First-principles data

r2SCANh predicts that orthorhombic CuNi$_3$O$_6$ in Cmmm has a total spin moment per formula unit of 1.0 μB.